Computed values

Task: estimate the HSE12s result for monoclinic ordered Mo0.25W0.75Te2 (No. 9).
Answer: density of states within about 0.4 eV of the Fermi energy 0.165 states/eV per atom

Task: estimate the r2SCAN+D3(BJ) result for monoclinic ordered Hf0.25Ti0.25Zr0.5Se2 (No. 5) (in the HfTiZr2S8 lattice).
Answer: density of states within about 0.4 eV of the Fermi energy 0.164 states/eV per atom

Q: What does PBEsol+SOC give for FeCo (Amm2) (remark: doubtful)?
A: The density of states within about 0.4 eV of the Fermi energy is 1.831 states/eV per atom, the max. atomic spin moment m_s is 0.250 μB, the largest absolute orbital contribution to an atom's magnetic moment is 0.011 μB and the mixing enthalpy (reference states: Co and Fe, both in space group P63/mmc) is 77.35 meV atom⁻¹.
In the lab, FeCo (Pm-3m) shows an ordered moment of 2.9 μB (for Fe, ordered alloy, neutron diffraction and magnetometer).

Task: estimate the rVV10 result for monoclinic Pt3Se7TeTi (No. 8).
Answer: density of states within about 0.4 eV of the Fermi energy 0.315 states/eV per atom

Task: estimate the HSE06+D3(BJ) result for neutral V(Zr) (next to 4 Se and 2 Te) in triclinic ordered Zr0.5Ti0.5Se1.25Te0.75 (No. 1) (36 atoms/cell).
Answer: density of states within about 0.4 eV of the Fermi energy 0.224 states/eV per atom

Q: What does HSE06 hybrid DFT give for Sc9Al3N2 (P-3m1)?
A: The density of states within about 0.4 eV of the Fermi energy is 0.642 states/eV per atom.

Q: What does r2SCAN meta-GGA give for neutral V(Sb) (4-fold site) in tetragonal CaNiSb2 (No. 129) (32 atoms/cell)?
A: The density of states within about 0.4 eV of the Fermi energy is 0.560 states/eV per atom.

Q: What does HSE06 hybrid DFT give for neutral V(Sr) in cubic Ag4PdSr (No. 216) (24 atoms/cell)?
A: The density of states within about 0.4 eV of the Fermi energy is 0.231 states/eV per atom.

Q: What does HSE06 hybrid DFT give for Si(In) (8-fold site) in monoclinic Ca3In3Zn8 (No. 12) (sublattice concentration 1/6)?
A: The density of states within about 0.4 eV of the Fermi energy is 0.324 states/eV per atom.

Task: estimate the AM05 result for Ta substituting for Ti in Ti6Ir7Al16 (Fm-3m) (1 in 6).
Answer: density of states within about 0.4 eV of the Fermi energy 0.464 states/eV per atom

Task: estimate the AM05 result for orthorhombic Mo4SnV (No. 65).
Answer: density of states within about 0.4 eV of the Fermi energy 0.934 states/eV per atom

Task: estimate the r2SCAN meta-GGA result for rhombohedral CoRuSi4 (No. 166).
Answer: density of states within about 0.4 eV of the Fermi energy 0.373 states/eV per atom

Task: estimate the GGA-PBEsol result for tetragonal AsCo2Ni9 (No. 123) (ε_biax = -1.6% in the (001) plane).
Answer: density of states within about 0.4 eV of the Fermi energy 1.265 states/eV per atom, spin polarization near the Fermi level -57.66 %, max. atomic spin moment m_s 1.691 μB, strain energy per atom 5.247 meV atom⁻¹ and direction-averaged in-plane stress σ_ip (positive for tension) -5.193 GPa

Task: estimate the r2SCAN+rVV10 result for O(C) (site 1 of 2) in trigonal C2N3Nb4W (No. 156) (sublattice concentration 1/8).
Answer: density of states within about 0.4 eV of the Fermi energy 0.254 states/eV per atom

Task: estimate the AM05 result for Re(Ni) in trigonal In3Ni2 (No. 164) (sublattice concentration 1/12).
Answer: density of states within about 0.4 eV of the Fermi energy 0.438 states/eV per atom

Task: estimate the MVS result for NiTi (P21/m).
Answer: density of states within about 0.4 eV of the Fermi energy 0.787 states/eV per atom

Task: estimate the GGA-PBEsol result for tetragonal BiSbY2Zr2 (No. 107).
Answer: density of states within about 0.4 eV of the Fermi energy 0.890 states/eV per atom and configurational energy (Cmcm ordering taken as zero) -2.628 meV atom⁻¹

Q: What does GGA-PBEsol give for tetragonal CoSiY (No. 129)?
A: The density of states within about 0.4 eV of the Fermi energy is 0.882 states/eV per atom.

Task: estimate the r2SCAN meta-GGA result for tetragonal BFe2Ni (No. 82) (under uniaxial strain of +1% in the [001] direction, other dimensions fixed).
Answer: density of states within about 0.4 eV of the Fermi energy 0.641 states/eV per atom, spin polarization near the Fermi level -50.95 %, max. atomic spin moment m_s 2.769 μB, strain energy per atom 1.104 meV atom⁻¹ and applied uniaxial stress (σ > 0 for tension) 3.462 GPa

Task: estimate the HSE06 hybrid DFT result for rhombohedral In3Sc3Se8Sn (No. 166) (at 2 GPa).
Answer: density of states within about 0.4 eV of the Fermi energy 0.135 states/eV per atom

Q: What does N12 give for tetragonal MoO4Sn (No. 109) (remark: not the ground state)?
A: The density of states within about 0.4 eV of the Fermi energy is 0.335 states/eV per atom, the spin polarization near the Fermi level is 23.04 % and the max. atomic spin moment m_s is 1.534 μB.

Task: estimate the optPBE-vdW result for Al(Ge) (site 9 of 11) in triclinic Ge11Sn (No. 1) (sublattice concentration 1/33).
Answer: density of states within about 0.4 eV of the Fermi energy 0.129 states/eV per atom

Q: What does HSE06 hybrid DFT give for Al(Ga) in cubic Ga2OTi3 (No. 213) (sublattice concentration 1/8)?
A: The density of states within about 0.4 eV of the Fermi energy is 0.260 states/eV per atom.

Task: estimate the r2SCAN meta-GGA result for Sr substituting for Ba (4-fold site) in Ba4Mg3 (I4/mmm) (1 in 20).
Answer: density of states within about 0.4 eV of the Fermi energy 0.970 states/eV per atom